DFT results

formula	space group	method	result
ZrNiGeAs	P4/nmm	r2SCAN	energy above hull 59 meV/atom; cohesive energy 5.01 eV/atom; states at Fermi level 0.71 per eV per atom; unenhanced Sommerfeld coefficient 6.72 mJ/(mol K²); density 7.68 g/cm³
Rb3Cu2FeCl9	C2/m	r2SCAN+U	energy above hull 18 meV/atom; states at Fermi level 0.09 per eV per atom; unenhanced Sommerfeld coefficient 3.1 mJ/(mol K²); density 3.45 g/cm³
Ga2GeTe	I-42d	r2SCAN+rVV10	vibrational entropy (50 K) 21.2 J/(mol K); vibrational entropy (100 K) 56.8 J/(mol K); vibrational entropy (200 K) 111.6 J/(mol K); vibrational entropy (298 K) 148.4 J/(mol K); vibrational entropy (600 K) 216.0 J/(mol K); vibrational entropy (1000 K) 266.4 J/(mol K)
LiHfAl6	P4/mmm	r2SCAN	energy above hull 13 meV/atom; cohesive energy 3.94 eV/atom; states at Fermi level 0.33 per eV per atom; unenhanced Sommerfeld coefficient 6.24 mJ/(mol K²); density 4.40 g/cm³; formation energy with spin-orbit coupling -0.254 eV/atom